At the r²SCAN level, Nb2P4O15 in No. 4 shows a modulus of rigidity of 34.6 GPa, a Young modulus of 80.4 GPa, a ν of 0.16, a density ρ of 3.09 g/cm^3, an incompressibility K of 36.0 GPa and an A^U of 2.2.

According to r²SCAN+U, Mg2FeWO6 in P1 (remark: Some of its fitted couplings may be false, so none of these values can be relied on) has an average iron spin moment with its induced spin polarisation included of 4 Bohr magnetons.

At the GGA-PBEsol level, BaMgPd2Al2 in No. 164 shows a lowest optical-branch frequency at the BZ center (negative for an imaginary mode) of 41.89 cm-1.

At the r²SCAN with HSE06 band edges level, Pd on GaN(0001) (remark: this method failed its lab check) shows a Schottky barrier Φn of 1.46 eV and a Schottky barrier Φp of 1.69 eV. As measured, Pd on GaN has a Schottky barrier for electrons of 0.94 eV (chemically cleaned, air-exposed surface, C-V) and a Schottky barrier for holes of 1.5 eV (chemically cleaned, air-exposed surface, SXPS).

According to r²SCAN, Ba2MgNbO6 in No. 225 has an unscreened Drude plasma frequency ħω_p of 1.81 eV, a lowest plasmon excitation energy of 1.19 eV, a photon-energy span of the clear window above the plasmon of 3.25 eV, a solar absorptance αs (opaque) of 82 %, a VLT (10 nm film) of 97 % and a mean imaginary part of the interband dielectric function from 800 to 2500 nm of 2.0.

According to r²SCAN, Sr3In2Sn4 in No. 12 has an elastic tensor component C46 of 3.9 GPa.

At the r²SCAN level, RbO3 (rubidium ozonide) in No. 14 shows an electron density-of-states effective mass of 20 m_e, a conduction band effective density of states Nc at 300 K of 2.3e+21 cm^-3, a separation between the lowest conduction band and the next one of the same spin of 0.00 eV, an effective mass (holes) of 13 m_e, a mdh* of 14 m_e and a Nv at 300 K of 1.3e+21 cm^-3.

According to r²SCAN, Mg2AgIn8 in No. 123 has a lightness (L*) of 95, an a* (CIELAB colour) of 0.00, a CIE 1976 b* coordinate of 0.00 and a chroma (C*ab) of 0.00.

According to PET-MAD-S 1.6 (machine-learned potential), CaO2 in Immm has an average volume per atom of 12.7 Å3/atom.

At the r²SCAN+U level, CsPbMoF6 in Imma shows a m(Mo) of 1.72 Bohr magnetons.

According to r²SCAN+D3(BJ), AgGaP2Se4S2 in No. 5 has an average volume per atom of 22.6 Å3/atom.

At the r²SCAN+rVV10 and r²SCAN level, Tl2HgSnTe4 in No. 121 shows an effective e33 along the optimum direction of 0.18 C m⁻², a maximum longitudinal piezoelectric strain constant of 5.7 pC/N, a largest shear piezoelectric modulus d of 10.2 pC/N, a hydrostatic charge coefficient dh (absolute value) of 0.0 pC/N, a longitudinal g_max of 20.5 mV m/N and a square of the maximum thickness-mode electromechanical coupling factor of 0.2 %.

At the GGA-PBEsol level, Fr2Na2TeSe in Imma shows a static dielectric constant of 10.1.

At the r²SCAN level, Pd5Ga2 in No. 62 shows an elastic tensor component C11 of 233 GPa, an elastic tensor component C12 of 137 GPa, an elastic tensor component C13 of 115 GPa, an elastic tensor component C22 of 247 GPa, an elastic tensor component C23 of 144 GPa and an elastic tensor component C33 of 256 GPa.

At the HISS level, ThSi2-type erbium disilicide (remark: doubtful: it relaxed to a cell whose proportions differ from the given one's by over 8%) shows a theoretical VBM–CBM gap of 0.00 eV.

According to r²SCAN, the aluminum-nitrogen pair (Al_{La}–N_{O}) in hexagonal lanthanum sesquioxide in No. 164 (remark: N_O(+4) may not be converged) has a pairing energy for Al_{La}⁰ + N_{O}⁴⁺ ⇌ (Al_{La}–N_{O})⁴⁺ (isolated defects minus complex) of 1.39 eV.

According to HSE, an interstitial chlorine atom (Cl_{i}) in melt-quenched amorphous O-Zr (33.3 at.% Zr, balance O) (remark: this method missed its lab check; a learned potential made the glass; only 2 of 6 sites gave a value) has a std. dev. over sites, vertical level vs. VBM, -1 → 0 of 0.03 eV.

At the r²SCAN+rVV10 level, BaAg2SiTe2Se2 in No. 5 shows an elastic tensor component C44 of 19.2 GPa, an elastic tensor component C55 of 12.3 GPa, an elastic tensor component C66 of 7.9 GPa, an elastic tensor component C15 of -11.8 GPa, an elastic tensor component C25 of -3.8 GPa and an elastic tensor component C35 of -7.2 GPa.

At the r²SCAN+rVV10 with HSE06 band edges level, an indium atom occupying a cadmium lattice site (In_{Cd}) in HgCd3Te4 in No. 215 (in the growth that favours it most) shows an E_f(q = +1, EF = E_VBM) of -0.58 eV and an E_f(q = 0, EF = E_VBM) of 0.54 eV.

At the r²SCAN level, TlVO2(TeO3) in Pna21 shows an average net Bader charge per Tl atom of 0.84 e, an average net Bader charge per V atom of 2.30 e, an average net Bader charge per Te atom of 2.41 e and an average net Bader charge per O atom of -1.11 e.

According to r²SCAN, CuAlGeS4 in No. 82 has a max. polar LO freq. of 468 cm-1.

According to HSE, C12H10BrCuN6 in P-1 has a theoretical VBM–CBM gap of 2.44 eV.

According to phonons alone in r²SCAN, at 300 K, YCo2B2 in No. 139 (spin-orbit: if heavy) has a phonon contribution to the electrical resistivity at 300 K at the r2SCAN level, with any spin-orbit coupling (SOC) correction included of 12.48 micro-ohm cm and an electron MFP at 300 K (r²SCAN, incl. SOC correction if any) of 12.3 nm.

According to GGA-PBEsol, MnCo4Ga3 in No. 47 has an EPC constant λ for minority-spin electrons of 0.075 and a minority-spin transport electron-phonon coupling constant of 0.08.

According to r²SCAN, a neutral yttrium vacancy (V_{Y}) in YCo9Si4 in No. 140 (Y-rich) has a formation energy before relaxation of 5.47 eV and a ΔM_net of -2.2 Bohr magnetons.

According to r²SCAN, harmonic, LaFe6Pt2InSb24 in No. 148 (element: In) has a one-dimensional root-mean-square displacement of indium at 298 K from r2SCAN of 0.238 Å.

According to r²SCAN+rVV10 with HSE06 band edges, an arsenic atom occupying a selenium lattice site (As_{Se}) in Mg2P2Se6 in No. 148 has a no-phonon line energy for electron trapping by the defect in charge state 0 of 1.81 eV, a Franck-Condon shift dFC for capture of an electron by a center of charge 0 of 0.40 eV, an average phonon energy ⟨ħω⟩ for electron trapping at a defect of charge 0 of 36 meV, a lower limit of the Huang-Rhys parameter for electron capture at q = 0 of 11.0 and a vertical emission energy for radiative electron capture by the 0 state of 1.41 eV.

At the PET-MAD-S 1.6 (machine-learned potential) level, Cd2Hg2Se2STe in No. 6 shows a maximum zone-centre vibrational frequency of the computational cell of 238.1 cm-1 and a mixing energy relative to Cd2Hg2Se3Te and Cd2Hg2S3Te in the Pm structure of 2.690 meV atom⁻¹.

According to r²SCAN, WTcSi in Pnma has a modulus of rigidity of 73.7 GPa and a Young modulus of 203 GPa.

At the r²SCAN level, ScZr2Cu2 in No. 127 shows a wavelength of the reflectance dip of 430 nm and a reflectivity at the bottom of the spectral dip of 35 %.

According to r²SCAN, Zr3InS in No. 63 has a per-atom electron population of the occupied Zr(4d) states of 3.1, a centroid of the occupied Zr 4d PDOS (EF = 0) of -1.99 eV, a per-atom electron population of the occupied In(5s) states of 1.2, a centroid of the occupied In 5s PDOS (EF = 0) of -5.92 eV, a per-atom electron population of the occupied In(5p) states of 2.5 and a centroid of the occupied In 5p PDOS (EF = 0) of -2.05 eV.

According to r²SCAN+rVV10, Bi2Se2S in No. 71 has a NN Bi–S separation of 2.82 Å and a NN Bi–Se separation of 2.91 Å.